HfAu2Se3 [#12] by PET-OMat-S (machine-learned potential) -> cell volume (24 atoms) 592.5 Å³
GaNiBa3O6 [#167] by PBE+U -> cell volume (hexagonal axes, 66 atoms) 994.6 Å³
SnGeSSe [R3m] by r2SCAN meta-GGA -> cell volume (hexagonal axes) 295.7 Å³, number of formula units Z 3
IrLi2As [#216] by r2SCAN meta-GGA -> cell volume (Z = 4) 207.5 Å³
RuNi2 [#10] by GGA-PBEsol -> unit-cell volume 68.70 Å³, number of atoms in the cell 6, volume per atom 11.45 Å³
MoYb2N4 [#14] by r2SCAN meta-GGA -> cell volume (28 atoms) 398.4 Å³
Ra3Hg [P63/mmc] by r2SCAN meta-GGA -> conventional cell volume 509.4 Å³, number of formula units Z 2
SnKAs [#186] by r²SCAN+rVV10 -> unit cell volume 186.0 Å³, number of atoms in the cell 6, volume per atom 31.00 Å³
Zn3Ni2IrZr3 [#189] by DFT-LDA -> volume of the conventional unit cell 136.6 Å³, number of formula units Z 1, volume per atom 15.18 Å³
Ga4Bi3As [R3m] by r²SCAN+rVV10 -> unit cell volume (hexagonal axes, 24 atoms) 700.6 Å³
Zr5Ge3O16 [I-4] by r2SCAN meta-GGA -> unit cell volume (96 atoms) 1036 Å³
HgMg3O4 [#47] by r2SCAN meta-GGA -> unit cell volume 86.67 Å³, number of formula units Z 1
NiPtHfSi2 [#119] by GGA-PBEsol -> cell volume V 144.7 Å³, number of atoms in the cell 10
FeNaCs2F6 [#225] by MACE-MPA-0+D3(BJ) (machine-learned potential) -> cell volume 699.9 Å³, number of formula units Z 4
2H graphite (C) by DFT-LDA -> volume of the conventional unit cell (4 atoms) 34.48 Å³
rock-salt ZrN [Fm-3m] by r2SCAN meta-GGA -> volume of the unit cell (8 atoms) 96.57 Å³, volume per atom 12.07 Å³